[r²SCAN+U] trigonal CsRbWF₆ (space group P3̄1c): DOS effective mass md* of the conduction band = 9.6 m0, Nc at 300 K = 7.4e+20 cm^-3, energy separation to the next conduction band of the same spin = 0.00 eV, absolute energy difference between the majority- and minority-spin conduction band edges = 0.93 eV, density of states effective mass of holes = 20 m0, NV (300 K) = 2.3e+21 cm^-3